At the r2SCAN+rVV10 level, F-43m ZnSe(110) on I41/a SrZnF4(001), fit 2 shows an interface separation energy of 0.567 J/m2, a smallest cross-interface atomic separation of 2.06 Å and a dipole-induced potential shift at the interface of 0.130 eV.
At the r2SCAN+rVV10 level, a monoclinic Cu<sub>6</sub>Sn<sub>5</sub>(001)/orthorhombic NiSi(111) stack shows an interface separation energy of 2.55 J/m2, a smallest cross-interface atomic separation of 2.30 Å and a Φ(Cu<sub>6</sub>Sn<sub>5</sub>) − Φ(NiSi) of -0.0662 eV.
At the r2SCAN+rVV10 level, a cubic TiN(100)/β-ThCl<sub>4</sub>(001) stack (remark: this method failed a lab check: work of separation) shows an interface separation energy of 0.689 J/m2.
According to r2SCAN+rVV10, a face-centered cubic Pt(100)/orthorhombic HfSi(210) stack, lattice match 3 has an interface separation energy of 4.86 J/m2, a smallest cross-interface atomic separation of 2.24 Å and a Φ(Pt) − Φ(HfSi) of 1.56 eV.
At the r2SCAN+rVV10 level, C2/m CuAl(11-2) on F-43m BN(110) (remark: this method failed a lab check: work of separation) shows an interface separation energy of 1.32 J/m2.
At the r2SCAN+rVV10 level, a monoclinic La<sub>2</sub>SiO<sub>5</sub>(10-1)/hexagonal MoTe<sub>2</sub>(0001) stack shows an interface separation energy of 0.374 J/m2, a smallest cross-interface atomic separation of 3.07 Å and a dipole-induced potential shift at the interface of -0.0178 eV.
According to r2SCAN+rVV10, a trigonal GaPO<sub>4</sub>(10-10)/HfO<sub>2</sub>(011) (Pbca) stack has an interface separation energy of 1.25 J/m2, a smallest cross-interface atomic separation of 1.77 Å and a dipole-induced potential shift at the interface of 1.06 eV.
At the r2SCAN+rVV10 level, Pm-3n Nb3Pt(100) on Fm-3m CdF2(110), fit 3 (remark: this method failed a lab check: work of separation) shows an interface separation energy of 2.29 J/m2.